| Crystal | Space group | Functional | Result |
|---|---|---|---|
| CaLa5Se6 | C2/m | r²SCAN+rVV10 | interband ε2 (3 eV) 1.3; interband ε2 (5 eV) 7.5 |
| N3Sc2Ti2 | C2/m | DFT (r2SCAN) | interband ε2 (0.5 eV) 50; interband ε2 (0.75 eV) 33; interband ε2 (1 eV) 26; interband ε2 (1.25 eV) 23; interband ε2 (1.5 eV) 15; interband ε2 (2 eV) 15 |
| BaF7Zn2 | Cmmm | DFT (r2SCAN) | interband ε2 (3 eV) 0.49; interband ε2 (5 eV) 0.01 |
| CuFe3Ge2Zr3 | P-62m | DFT (r2SCAN) | interband ε2 (0.5 eV) 50; interband ε2 (0.75 eV) 45; interband ε2 (1 eV) 32; interband ε2 (1.25 eV) 28; interband ε2 (1.5 eV) 27; interband ε2 (2 eV) 20 |
| Th3Pd4 | R-3 | DFT (r2SCAN) | interband ε2 (0.5 eV) 94; interband ε2 (0.75 eV) 66; interband ε2 (1 eV) 44; interband ε2 (1.25 eV) 32; interband ε2 (1.5 eV) 24; interband ε2 (2 eV) 16 |
| CoIr2Rh | I4/mmm | DFT (r2SCAN) | interband ε2 (0.5 eV) 117; interband ε2 (0.75 eV) 96; interband ε2 (1 eV) 76; interband ε2 (1.25 eV) 69; interband ε2 (1.5 eV) 59; interband ε2 (2 eV) 44 |
| Ni2P2Sr | I4/mmm | DFT (r2SCAN) | interband ε2 (3 eV) 5.4; interband ε2 (5 eV) 6.8 |
| Ca2InPt4Zn3 | P-4m2 | DFT (r2SCAN) | interband ε2 (0.5 eV) 64; interband ε2 (0.75 eV) 50; interband ε2 (1 eV) 41; interband ε2 (1.25 eV) 32; interband ε2 (1.5 eV) 28; interband ε2 (2 eV) 16 |
| AuPd5Sb | P4/mmm | DFT (r2SCAN) | interband ε2 (0.5 eV) 43; interband ε2 (0.75 eV) 24; interband ε2 (1 eV) 24; interband ε2 (1.25 eV) 21; interband ε2 (1.5 eV) 22; interband ε2 (2 eV) 15 |
| AlCu2Ni | P4/mmm | DFT (r2SCAN) | interband ε2 (0.5 eV) 66; interband ε2 (0.75 eV) 36; interband ε2 (1 eV) 19; interband ε2 (1.25 eV) 15; interband ε2 (1.5 eV) 13; interband ε2 (2 eV) 10 |
| Mg3Zn5 | Cmmm | DFT (r2SCAN) | interband ε2 (0.5 eV) 170; interband ε2 (0.75 eV) 101; interband ε2 (1 eV) 42; interband ε2 (1.25 eV) 28; interband ε2 (1.5 eV) 25; interband ε2 (2 eV) 18 |
| As2KRh2 | I4/mmm | DFT (r2SCAN) | interband ε2 (3 eV) 9.8; interband ε2 (5 eV) 4.9 |
| CoGa4Mg | Pmma | DFT (r2SCAN) | interband ε2 (0.5 eV) 23; interband ε2 (0.75 eV) 28; interband ε2 (1 eV) 29; interband ε2 (1.25 eV) 32; interband ε2 (1.5 eV) 34; interband ε2 (2 eV) 36 |
| Ag4CaIn2Mg | R-3m | DFT (r2SCAN) | interband ε2 (3 eV) 10; interband ε2 (5 eV) 3.2 |
| Li2MgO4Rh | P2/m | DFT (r2SCAN) | interband ε2 (0.5 eV) 6.7; interband ε2 (0.75 eV) 1.2; interband ε2 (1 eV) 0.35; interband ε2 (1.25 eV) 0.48; interband ε2 (1.5 eV) 1.7; interband ε2 (2 eV) 2.4 |
| PdSbZr | Pnma | DFT (r2SCAN) | interband ε2 (0.5 eV) 43; interband ε2 (0.75 eV) 26; interband ε2 (1 eV) 24; interband ε2 (1.25 eV) 21; interband ε2 (1.5 eV) 20; interband ε2 (2 eV) 18 |
| Ni5Sb2 | C2/m | DFT (r2SCAN) | interband ε2 (3 eV) 9.7; interband ε2 (5 eV) 9.2 |
| InMg2Ni3 | P6_3/mmc | DFT (r2SCAN) | interband ε2 (0.5 eV) 67; interband ε2 (0.75 eV) 53; interband ε2 (1 eV) 41; interband ε2 (1.25 eV) 29; interband ε2 (1.5 eV) 26; interband ε2 (2 eV) 13 |
| CuAu3GaAl | P21/m | DFT (r2SCAN) | interband ε2 (0.5 eV) 115; interband ε2 (0.75 eV) 83; interband ε2 (1 eV) 52; interband ε2 (1.25 eV) 38; interband ε2 (1.5 eV) 31; interband ε2 (2 eV) 19 |
| Sc2Sn2Zn | P4/mbm | DFT (r2SCAN) | interband ε2 (3 eV) 14; interband ε2 (5 eV) 8.9 |
| Au3Si | Pmmn | DFT (r2SCAN) | interband ε2 (3 eV) 11; interband ε2 (5 eV) 5.1 |
| ScZnIn | P63mc | DFT (r2SCAN) | interband ε2 (0.5 eV) 5.2; interband ε2 (0.75 eV) 20; interband ε2 (1 eV) 26; interband ε2 (1.25 eV) 34; interband ε2 (1.5 eV) 44; interband ε2 (2 eV) 18 |
| Zr6Rh7Ga16 | Fm-3m | DFT (r2SCAN) | interband ε2 (3 eV) 13; interband ε2 (5 eV) 12 |
| Y3Mg2Pt3In | Amm2 | DFT (r2SCAN) | interband ε2 (0.5 eV) 79; interband ε2 (0.75 eV) 49; interband ε2 (1 eV) 32; interband ε2 (1.25 eV) 25; interband ε2 (1.5 eV) 17; interband ε2 (2 eV) 15 |